First-principles data

- Sr16Ge7VO32 (P1, no. 1): r2SCANh volume of the conventional unit cell (Z = 1) 831.6 Å³
- Cr3ScSe4S2 (P-1, no. 2): HSE06 hybrid DFT volume of the conventional unit cell 205.5 Å³, number of formula units Z 1
- PtNi5 (Amm2, no. 38): r2SCAN meta-GGA volume of the conventional unit cell (12 atoms) 138.6 Å³, volume per atom 11.55 Å³
- GaVO4 (Cmmm): SevenNet-l3i5 (machine-learned potential) volume of the conventional unit cell (12 atoms) 123.5 Å³, volume per atom 10.29 Å³
- Ba2Cu3O4Cl2 (I4/mmm): AM05 volume of the conventional unit cell (22 atoms) 427.9 Å³
- Zn3MgCa2Sr2 (Fmmm, no. 69): MACE-MPA-0 (machine-learned potential) volume of the conventional unit cell 1869 Å³, number of formula units Z 8
- YbCs2Cl4 (I4/mmm, no. 139): DFT (PBEsol) volume of the conventional unit cell (14 atoms) 471.6 Å³
- BaAg2Bi2 (P4/nmm): DFT (PBEsol) volume of the conventional unit cell 282.5 Å³, number of atoms in the cell 10, volume per atom 28.25 Å³
- TiPtSSe3 (P3m1): r2SCAN+rVV10 volume of the conventional unit cell (6 atoms) 127.5 Å³
- SnSSe (Pccm): r2SCAN+D3(BJ) volume of the conventional unit cell 373.5 Å³, number of formula units Z 4
- Al2GeO5 (Pnnm, no. 58): r2SCAN meta-GGA volume of the conventional unit cell 361.6 Å³, number of atoms in the cell 32
- Ba2GeTe2F2 (P-4m2, no. 115): PET-MAD-S 1.6 (machine-learned potential) volume of the conventional unit cell 203.5 Å³, number of atoms in the cell 7